compound; symmetry; system; functional; remark; energy of substitution [eV]
Zr3Au2Al; Fd-3m; titanium substituting for zirconium, 1 in 12; SevenNet-0 (machine-learned potential); -; 0.32
ScAgZrSe4; Imma; tellurium substituting for selenium (next to 1 Ag, 2 Sc and 1 Zr), 1 in 32; DFT-LDA; doubtful: it includes the strain energy of another functional's geometry; 0.82